DFT results

Compound & Symmetry & Method & Magnetization M [μ_B/atom] \\
\hline
Ca2Fe3NiAs4 & Ibam, no. 72 & r2SCAN & 0.00 \\
Ta3PTe3 & P63/m, no. 176 & r2SCAN & 0.00 \\
MnP-type WP & Pnma & r2SCAN & 0.00 \\
Zr3Se4 & Cmmm, no. 65 & PBEsol & 0.00 \\
calcium-ferrite-type NaCr2O4 & - & r²SCAN+U+rVV10 & 0.71 \\
UWB4 & Cmmm & r2SCAN & 0.00 \\
KNbN2 & R-3m, no. 166 & r²SCAN+rVV10 & 0.00 \\
SrMn2Bi2 & P-3m1 & r2SCAN & 0.00 \\
MgGaSn & F-43m, no. 216 & PBEsol & 0.00 \\
Tl4CdO3 & P3m1, no. 156 & r2SCAN & 0.00 \\
lithium hexafluoroantimonate(V) & R-3, no. 148 & r2SCAN & 0.00 \\
Rb2SnI2Br4 & I4/m & r²SCAN+rVV10 & 0.00 \\
SrBeAs2 & Imm2, no. 44 & r2SCAN & 0.00 \\
potassium trichlorostannate & P21/m, no. 11 & r²SCAN+rVV10 & 0.00 \\
Li4Ag2Sn & C2/m, no. 12 & r²SCAN+rVV10 & 0.00 \\
YAuTe2 & Pnnm, no. 58 & r²SCAN+rVV10 & 0.00 \\